Simulation summary

- Rh3PtGe4 (No. 6): r2SCAN DOS at EF with SOC 0.27 per eV per atom
- La6CrGe2Se14 (No. 1): r2SCAN+rVV10 elastic tensor component C24 0.5 GPa, elastic tensor component C25 -1.7 GPa, elastic tensor component C26 -1.1 GPa, elastic tensor component C34 -0.8 GPa, elastic tensor component C35 1.0 GPa, elastic tensor component C36 1.0 GPa